Computed values

According to r²SCAN-L, AgCuAuI2Br2 (Aem2) (remark: doubtful: it includes the strain energy of another functional's geometry) has an E − E(C2 ordering) of 0.762 meV/atom.